Simulation summary

At the r²SCAN level, TiCo2Al3 (space group P4/mmm) shows a Ti 3d orbital occupancy per atom of 3.0, an occupied Ti 3d band center relative to the Fermi level of -1.31 eV, a Co 3d orbital occupancy per atom of 8.1, an occupied Co 3d band center relative to the Fermi level of -1.98 eV, an Al 3p orbital occupancy per atom of 2.3 and an occupied Al 3p band center relative to the Fermi level of -3.90 eV.
According to r2SCAN+rVV10, β-GeS2 has a root-mean-square displacement of Ge along one axis at 0 K of 0.046 angstrom and a root-mean-square displacement of S along one axis at 0 K of 0.061 angstrom.